We ran r²SCAN on Cs2ZnF5 in P4/mmm and found that its unit cell volume is 170.8 Å³, its number of formula units Z is 1 and its volume per atom is 21.35 Å³.

When monoclinic BiCa₂Pd₂ in #15 is calculated with GGA-PBEsol, the unit cell volume (20 atoms) is 455.6 Å³.

When Li2TcO3 in C2/m is calculated with r²SCAN, the unit cell volume is 208.1 Å³ and the number of formula units Z is 4.

We ran r²SCAN on cubic GaIrNiZn in #216 and found that its unit cell volume is 205.8 Å³, its number of atoms in the cell is 16 and its volume per atom is 12.86 Å³.

When cubic CdLa₂Se₄ in #227 is calculated with r2SCAN+rVV10, the unit cell volume is 1793 Å³, the number of formula units Z is 8 and the volume per atom is 32.01 Å³.

When monoclinic B₄HfSc in #12 is calculated with GGA-PBEsol, the unit cell volume (Z = 4) is 234.2 Å³.

We ran r²SCAN on tetragonal Cu₃SiSr in #129 and found that its unit cell volume is 175.2 Å³ and its number of atoms in the cell is 10.

We ran PW91 on zinc-blende OZn and found that its unit cell volume (Z = 4) is 97.78 Å³.

We ran MACE-MPA-0 (machine-learned potential) on monoclinic AgO₅SSc in #15 and found that its unit cell volume (32 atoms) is 443.3 Å³ and its volume per atom is 13.85 Å³.

When rutile GeO2 in P42/mnm is calculated with revPBE+D3, the unit cell volume (6 atoms) is 59.40 Å³.

When trigonal ordered In₀.₂₅Ga₀.₇₅As in #156 is calculated with PET-MAD-S 1.6 (machine-learned potential), the unit cell volume (16 atoms) is 387.8 Å³.

When tetragonal IrTiW₂ in #131 is calculated with LAK, the unit cell volume (8 atoms) is 125.8 Å³.

When GaNpBr4 in Imma is calculated with r2SCAN+rVV10, the unit cell volume is 883.9 Å³ and the number of atoms in the cell is 24.

When hexagonal CW is calculated with LAK, the unit cell volume is 21.29 Å³ and the number of formula units Z is 1.

When monoclinic Ce₂FeN₆Re in #14 is calculated with r²SCAN, the unit cell volume is 225.8 Å³, the number of atoms in the cell is 20 and the volume per atom is 11.29 Å³.

We ran GFN1-xTB (tight binding) on hexagonal NbS₂ in #187 (remark: doubtful: it relaxed to a cell whose proportions differ from the given one's by over 8%) and found that its unit cell volume (Z = 4) is 188.9 Å³ and its volume per atom is 15.74 Å³.